First-principles data

The (110) surface of Be8Sn7CAs12P4 [P1] was studied in DFT (r2SCAN) (remark: may be polar), where its surface energy per unit area equals 0.78 J/m^2.
a LaZnSi(100) slab [I$\bar{4}$m2, #119] (8.5 Å film) was studied in HISS+SOC (remark: doubtful: it includes the strain energy of another functional's geometry), where its surface energy per unit area equals 1.35 J/m^2.
a La$_{5}$FeAg$_{2}$(010) slab [Pbam, #55] (6.1 Å film) was studied in AM05 (remark: doubtful: it includes the strain energy of another functional's geometry), where its surface energy per unit area equals 0.89 J/m^2.
a Mo$_{3}$I$_{8}$(100) slab [P2$_{1}$/c, #14] was studied in r2SCAN+rVV10, where its surface energy per unit area equals 0.13 J/m^2.
Within DFT (r2SCAN), a cubic spinel ZnGa$_{2}$O$_{4}$(100) slab (remark: may be polar) is found to have a surface energy per unit area of 1.89 J/m^2.
a Ta$_{6}$W$_{5}$Ru(001) slab [Immm, #71] (6.8 Å film) was studied in MACE-MPA-0 (machine-learned potential), where its surface energy per unit area equals 3.03 J/m^2.
an epsilon-Au$_{3}$In(010) slab was studied in DFT (PBEsol), where its surface energy per unit area equals 0.85 J/m^2.
a MgZnBr$_{4}$(101) slab [I4$_{1}$cd, #110] was studied in DFT (r2SCAN) (remark: may be polar), where its surface energy per unit area equals 0.22 J/m^2.
Within DFT (r2SCAN), the (01-12) surface of BePtO3 [R-3c] (remark: may be polar) is found to have a surface energy per unit area of 1.58 J/m^2.
Within DFT (PBEsol), a PtIn$_{5}$(100) slab [P2$_{1}$/m, #11] (8.3 Å film) is found to have a surface energy per unit area of 0.66 J/m^2.
Within MACE-MPA-0 (machine-learned potential), the (100) surface of PdIn2 [Fddd] (8.2 Å film) is found to have a surface energy per unit area of 0.67 J/m^2.
a Ca$_{4}$Al$_{6}$O$_{13}$(111) slab [I$\bar{4}$3m, #217] was studied in DFT (r2SCAN) (remark: may be polar), where its surface energy per unit area equals 1.56 J/m^2.
a TaRhP(210) slab [Pnma, #62] (terminated by P over Ta) was studied in DFT (r2SCAN), where its surface energy per unit area equals 1.59 J/m^2.
Within DFT (r2SCAN), a LaBi$_{2}$O$_{4}$Cl(001) slab [P4/mmm, #123] (remark: may be polar) is found to have a surface energy per unit area of 0.98 J/m^2.
Within DFT (PBEsol), a ZrInSb$_{2}$(010) slab [Amm2, #38] (5.9 Å film) is found to have a surface energy per unit area of 1.11 J/m^2.
an AgAl$_{3}$(110) slab [P4/nmm, #129] (8.1 Å film) was studied in optB86b-vdW (remark: doubtful: it includes the strain energy of another functional's geometry), where its surface energy per unit area equals 1.10 J/m^2.
Within r2SCAN+rVV10, an In$_{4}$Se$_{3}$S$_{2}$(101) slab [C2/m, #12] (terminated by In$_{4}$Se$_{3}$S$_{2}$ over In$_{4}$Se$_{3}$S$_{2}$) is found to have a surface energy per unit area of 0.40 J/m^2.
Within DFT (r2SCAN), the (111) surface of ZrAuIn [F-43m] (remark: may be polar) is found to have a surface energy per unit area of 1.47 J/m^2.
Within DFT (r2SCAN), a LiMg$_{8}$Au$_{6}$(02$\bar{2}$1) slab [R$\bar{3}$, #148] is found to have a surface energy per unit area of 0.90 J/m^2.
The (201) surface of Pt2SnO6 [C2/m] was studied in DFT (r2SCAN), where its surface energy per unit area equals 0.44 J/m^2.
Within r2SCAN+rVV10, the (100) surface of CO2 [Pa-3] is found to have a surface energy per unit area of 0.14 J/m^2.
an Ag$_{2}$ZnSiO$_{4}$(10$\bar{1}$) slab [Pc, #7] was studied in r2SCAN+rVV10, where its surface energy per unit area equals 1.01 J/m^2.
The (110) surface of CrGeWO6 [P42nm] (ending in 3 O over Cr2Ge2W2O6) was studied in r2SCAN+U, where its surface energy per unit area equals 1.34 J/m^2.
Within DFT (r2SCAN), the (31-1) surface of Hf2Mo2C3 [C2/m] is found to have a surface energy per unit area of 1.96 J/m^2.